Computed values

crystal; space group; method; Cv (T = 50 K) [J/(mol K)]; Cv (T = 100 K) [J/(mol K)]; Cv (T = 200 K) [J/(mol K)]; Cv (T = 298 K) [J/(mol K)]; Cv (T = 600 K) [J/(mol K)]; Cv (T = 1000 K) [J/(mol K)]
SrNb8O14; Pbam; r2SCAN meta-GGA; 53; 166; 352; 444; 536; 559
holmium pentaphosphide (HoP5); P21/m; r2SCAN meta-GGA; 26.4; 63.0; 107.4; 126.6; 143.4; 147.0